First-principles data

B3 O6 Sb1 (space group C2, No. 5) / r2SCAN+rVV10 (remark: with a line 98% as strong at 384 cm⁻¹) / dominant Raman peak position (120–400 cm⁻¹ window): 186 cm-1
K1 O12 Th2 V3 (space group C2/c, No. 15) / r²SCAN (remark: with a line 91% as strong at 356 cm⁻¹) / dominant Raman peak position (120–400 cm⁻¹ window): 326 cm-1